| compound | space group | system | functional | remark | result |
|---|---|---|---|---|---|
| anatase TiO₂ | I4₁/amd | magnesium–niobium complex (Mg_Ti–Nb_Ti) | HSE06 | the host may rearrange around Mg_Ti–Nb_Ti(+1) | metastable transition level above valence band (+1/0) 1.16 eV; metastable transition level below conduction band (+1/0) 2.49 eV |
| α-quartz SiO₂ | P3₂21 | sulfur–lithium complex (S_O–Liᵢ) | r2SCAN | the host may rearrange around S_O–Li_i(0); the host may rearrange around S_O–Li_i(-1) | metastable transition level above valence band (0/-1) 4.69 eV |
| MgO | Fm-3m | F on O's site next to N on O's site | r2SCAN | F_O–N_O(+4) may not be converged | metastable transition level above valence band (+4/+3) -0.80 eV |
| cubic Sc2O3 | Ia-3 | F on O's site next to Mg on Sc's site | HSE06 | a level of F_O–Mg_Sc(-2) may be missing | metastable transition level above valence band (-1/-2) 5.61 eV; metastable transition level below conduction band (-1/-2) 0.08 eV |